Calculated properties

vdW-DF-C09 predicts that Pb3ZrTi2O9 (space group Pmm2) has a unit cell volume of 198.0 Å³, a number of atoms in the cell of 15 and a volume per atom of 13.20 Å³. PET-OMAD-S (machine-learned potential) gives GeSi₇Ti₄ (space group C2) a cell volume of 336.0 Å³ and a number of formula units Z of 2. DFT-r2SCAN gives the Ca-Hg compound Ca₃Hg (space group Pnma) a unit cell volume (Z = 4) of 561.6 Å³. DFT-HSE06 gives beta-triniobium octabromide a unit cell volume (hexagonal axes) of 1909 Å³ and a number of formula units Z of 6. DFT-r2SCAN gives CaO₆TeTi (space group P2₁) a cell volume (Z = 2) of 219.1 Å³. HSE06+D3 gives B₄S₄SeTe₃ (space group P1) a volume of the unit cell of 326.2 Å³ and a number of formula units Z of 1. r2SCAN+rVV10 gives In₃Rh₄Sb₃Te₆ (space group R3) a unit cell volume (hexagonal axes) of 1234 Å³ and a number of atoms in the cell of 48. GAM predicts that Rb2AuCl (space group R-3m) has a unit cell volume (hexagonal axes, 12 atoms) of 495.5 Å³ and a volume per atom of 41.29 Å³. DFT-PBEsol predicts that V2Te3 (space group P-31c) has a cell volume V of 459.1 Å³ and a number of formula units Z of 4. r2SCAN+D3(BJ)-ATM gives the Ti-Al compound Ti₅Al₄ (space group P6₃/mcm) a cell volume V of 287.8 Å³ and a number of formula units Z of 2. PET-OMat-S+D3(BJ) (machine-learned potential) gives KNa2VSe4 (space group I-42m) a cell volume of 451.0 Å³ and a number of formula units Z of 2. r2SCAN+rVV10 predicts that lithium magnesium telluride (Li₇MgTe₂) (space group R3m) has a unit cell volume (hexagonal axes) of 620.4 Å³ and a number of formula units Z of 3. DFT-r2SCAN predicts that La3PdSi3 (space group Imm2) has a volume of the conventional unit cell (Z = 2) of 343.3 Å³ and a volume per atom of 24.52 Å³. DFT-r2SCAN predicts that Ca3In2Ga9 (space group Immm) has a cell volume of 588.6 Å³ and a number of atoms in the cell of 28. GFN1-xTB (tight binding) gives silicon carbide (SiC) (space group Iba2) a volume of the conventional unit cell of 173.5 Å³ and a number of atoms in the cell of 16. r2SCAN+D4 predicts that As₃Be₂PSi₂ (space group C2) has a unit cell volume (16 atoms) of 290.6 Å³.